Compound, Space group, Theory, Result
cubic In6 Ir1 O8 Si2, Fm-3m, SevenNet-0 (machine-learned potential), conventional cell volume (Z = 4) 1064 Å³
orthorhombic C1 Cr1 V1, P21212, r2SCAN, conventional cell volume (12 atoms) 122.9 Å³; volume per atom 10.24 Å³
NaCu2Ga, R-3m, r2SCAN, "conventional cell volume (hexagonal axes, 12 atoms) 236.9 Å³"
quartz-type GeO2, -, PBE, conventional cell volume 129.6 Å³; number of formula units Z 3
hexagonal As2 Cr1, P-6m2, SCAN, conventional cell volume (3 atoms) 50.35 Å³; volume per atom 16.78 Å³
cubic Au1 B1 C4 N4, P-43m, OFR2, conventional cell volume 181.7 Å³; number of formula units Z 1; volume per atom 18.17 Å³
orthorhombic Rh1 Sn2 Y1, Cmcm, r2SCAN, conventional cell volume (Z = 4) 347.8 Å³
trigonal Li2 N2 Sn1, P-3m1, r2SCAN+rVV10, conventional cell volume 49.55 Å³; number of atoms in the cell 5; volume per atom 9.910 Å³
Sn5STe4, I4/mmm, PBE, conventional cell volume 628.8 Å³; number of formula units Z 2
rhombohedral O6 Pb2 Ti1 Zr1, R3m, SevenNet-0 (machine-learned potential), conventional cell volume (hexagonal axes) 419.9 Å³; number of atoms in the cell 30
rhombohedral Li6 O6 Pb2 Sr1, R-3, r2SCAN, conventional cell volume (hexagonal axes) 557.1 Å³; number of formula units Z 3
trigonal ordered WS0.75Se1.25, P3m1, GFN1-xTB (tight binding), conventional cell volume (12 atoms) 216.4 Å³
hexagonal As1 Br1 Hg3 S4, P63mc, LAK, conventional cell volume (Z = 2) 492.5 Å³
rhombohedral Fe1 I3, R-3, r2SCAN+U+rVV10, conventional cell volume (hexagonal axes) 845.8 Å³; number of atoms in the cell 24; volume per atom 35.24 Å³
MgSn2SSe2, P-3m1, LDA, conventional cell volume (Z = 1) 137.9 Å³
orthorhombic Ba4 Bi2 Ca1 N2 Sr1, Cmmm, SevenNet-0 (machine-learned potential), conventional cell volume 655.5 Å³; number of atoms in the cell 20